First-principles data

r2SCAN run on Sr2ScPd3Sn4 (P-4m2) finished: rigidity modulus = 21.5 GPa, Young's modulus E = 58.6 GPa, Poisson coefficient = 0.36, D_calc = 6.92 g/cm3, hydrostatic bulk modulus = 70.7 GPa, universal anisotropic index = 0.32
r2SCAN + spin-orbit coupling run on Ni4Rh5 (I4/mmm) finished: orbital contribution to the Ni magnetic moment with spins oriented along the c axis = 0.050 μB, orbital moment μ_L of Ni for spins parallel to the a axis = 0.055 μB
r2SCAN run on Cd3ZnS2Te2 (R3m) (remark: without LO-TO splitting) finished: ω_max(Γ) = 307 cm-1
r2SCAN run on Ho2Cu2In (P4/mbm) finished: L* value = 75, CIE a* = 8, CIELAB b* = 1, chroma C* = 8
r2SCAN run on InNbO4 (indium orthoniobate) (Cmcm) finished: V_zz(In) = 6.64 ×10²¹ V/m², η of the EFG at In = 0.95, In quadrupolar coupling constant C_Q (absolute value) = 124 MHz, highest ν_NQR(In) = 19.0 MHz, V_zz(Nb) = 4.12 ×10²¹ V/m², η of the EFG at Nb = 0.60
r2SCAN run on X2-yttrium oxyorthosilicate finished: rms displacement of O along the a axis at 298 K = 0.090 angstrom, rms displacement of O along the b axis at 298 K = 0.089 angstrom, rms displacement of O along c at 298 K = 0.092 angstrom
r2SCAN run on Sc4FeAu3 (P4/mmm) finished: density of states at the Fermi level with spin-orbit coupling = 0.81 per eV per atom
r2SCAN+rVV10 run on K2LiBaBr5 (Cmc2_1) finished: distance to the convex hull = 18 meV atom⁻¹, energy of cohesion = 3.56 eV atom⁻¹, D_calc = 3.71 g/cm3
HSE06 run on AgAuCuSbSe4 (I-4) finished: calculated bandgap energy = 0.00 eV
HSE06 run on K2Na(O2)2 (Ibam) finished: calculated lowest direct bandgap = 0.36 eV
HSE06 run on CaZn2Al2 (Cmme), Tl substituting for Al (5-fold site), 1 in 12 finished: electronic DOS in a window of about ±0.4 eV centered on the Fermi energy = 0.304 states/eV per atom
r2SCAN run on LuNi (Pnma) finished: imaginary part of the dielectric constant due to interband transitions at 0.5 eV = 46, imaginary part of the dielectric constant due to interband transitions at 0.75 eV = 57, imaginary part of the dielectric constant due to interband transitions at 1 eV = 34, imaginary part of the dielectric constant due to interband transitions at 1.25 eV = 33, imaginary part of the dielectric constant due to interband transitions at 1.5 eV = 28, imaginary part of the dielectric constant due to interband transitions at 2 eV = 20
r2SCAN run on Sr3InAlSn2 (Imm2) finished: 44 component of the elastic stiffness tensor in Voigt notation = 18.5 GPa, 55 component of the elastic stiffness tensor in Voigt notation = 26.3 GPa, 66 component of the elastic stiffness tensor in Voigt notation = 29.4 GPa
HSE06+BSE run on SiBr4 (silicon(IV) bromide) (I-43m), at 2 GPa finished: binding energy of the first direct exciton = 1.260 eV, n at 589 nm including e–h interaction = 1.964
r2SCAN run on LiTcF5 (C2/c) finished: net magnetization = 0.00 μ_B/atom
r2SCAN run on TiVP (Pnma) finished: formation energy per atom = -1.18 eV atom⁻¹
r2SCAN run on Cu2ZnTiSe4 (P-42m) finished: net magnetization = 0.00 μ_B/atom
r2SCAN run on HfRhNiCu (Pmmm) finished: formation energy per atom = -0.56 eV atom⁻¹
r2SCAN+U run on CoGaCr2O6 (R3) finished: 15 component of the elastic stiffness tensor in Voigt notation = 7.3 GPa
r2SCAN run on Mg8Ir2In (C2/m) finished: calculated fundamental gap including spin–orbit effects = 0.00 eV
r2SCAN+rVV10 with HSE06 band edges run on I4_122 CdAs2(100) with a Fm-3m Pt(111) overlayer, coincidence cell 2 (remark: this method failed a lab check: a barrier's change between two metals on one substrate) finished: n-type barrier height = 0.0828 eV, p-type barrier height = 0.827 eV
HSE06 run on Na6MgH8 (Fm-3m) finished: calculated bandgap energy = 4.65 eV
PBEsol run on W4B3, (010)-oriented film, about 8 Å thick finished: E_vac − E_F = 4.74 eV
r2SCAN run on Zr2TaMn (P4mm) finished: L* value = 80, CIE a* = 1, CIELAB b* = 1, chroma C* = 1